| Compound | Symmetry | Method | Remark | Result |
|---|---|---|---|---|
| Li2CaCd2Te4 | C2/m | MACE-MPA-0 (machine-learned potential) | - | unit cell volume (Z = 2) 578.5 Å³ |
| Mg2Co3Sb | R-3m | r2SCAN meta-GGA | - | volume of the conventional unit cell (hexagonal axes) 276.1 Å³; number of atoms in the cell 18; volume per atom 15.34 Å³ |
| InAlN2 | Pmc2_1 | HSE06 hybrid DFT | - | volume of the conventional unit cell 101.5 Å³; number of atoms in the cell 8; volume per atom 12.69 Å³ |
| Ir2Si3 | P6_3/mmc | r2SCAN meta-GGA | - | cell volume 152.0 Å³; number of formula units Z 2; volume per atom 15.20 Å³ |
| NaRbBi2Te4 | C2 | DFT (PBEsol) | - | unit cell volume (16 atoms) 592.7 Å³ |
| Y2AuZn3 | Fmmm | r2SCAN meta-GGA | - | conventional cell volume (Z = 8) 971.5 Å³ |
| SrCu2O3 | Cmmm | vdW-DF-C09 | - | unit-cell volume (12 atoms) 157.2 Å³ |
| In3Ga4N6As | Cm | DFT (PBEsol) | - | unit cell volume (Z = 2) 403.3 Å³ |
| TiTaAl2 | P3m1 | DFT (PBE) | - | volume of the unit cell 205.9 Å³; number of formula units Z 3 |
| La3Tl2Ga | P-3m1 | PET-OMat-S (machine-learned potential) | - | cell volume V 181.3 Å³; number of atoms in the cell 6; volume per atom 30.22 Å³ |
| Mg2Hg2SeS3 | Pm | PET-OMAD-S (machine-learned potential) | - | volume of the unit cell 197.5 Å³; number of formula units Z 1; volume per atom 24.68 Å³ |
| SrBi2O6 | P-31m | DFT (PBEsol) | - | unit-cell volume (Z = 1) 143.6 Å³ |
| Sc5Co4Cu | P4/mmm | r2SCAN+rVV10 | - | cell volume V 151.5 Å³; number of atoms in the cell 10 |
| Pb3HfNb2O9 | Cmmm | r2SCAN meta-GGA | - | unit cell volume (30 atoms) 407.2 Å³; volume per atom 13.57 Å³ |
| Zr2Pd3NiAl2 | P3m1 | r2SCAN+rVV10 | - | conventional cell volume 130.5 Å³; number of formula units Z 1; volume per atom 16.32 Å³ |
| Cd4Te3Se | Cm | PBEsol+D3(BJ) | - | unit cell volume (16 atoms) 512.7 Å³ |
| Sr3Mg2P4 | C2/m | vdW-DF2 | - | volume of the conventional unit cell (18 atoms) 464.4 Å³ |
| ScTiSi | P4/nmm | optPBE-vdW | - | volume of the conventional unit cell 109.5 Å³; number of formula units Z 2 |
| Zr4O | R-3 | r2SCAN meta-GGA | - | unit cell volume (hexagonal axes, Z = 9) 861.3 Å³ |
| Ni2Ag3 | R-3m | HSE12s | doubtful | unit-cell volume (hexagonal axes) 239.3 Å³; number of formula units Z 3; volume per atom 15.96 Å³ |
| BaIr2Si2 | I4/mmm | r2SCAN meta-GGA | - | cell volume 205.3 Å³; number of atoms in the cell 10 |
| Ni4InGe | P-6m2 | DFT (PBEsol) | - | volume of the unit cell (Z = 1) 74.63 Å³; volume per atom 12.44 Å³ |
| Zr2Tl | I4/mmm | rSCAN | - | cell volume V 138.1 Å³; number of formula units Z 2 |
| Cs2HgFBr3 | Immm | PET-MAD-S 1.6 (machine-learned potential) | - | unit cell volume 490.3 Å³; number of atoms in the cell 14; volume per atom 35.02 Å³ |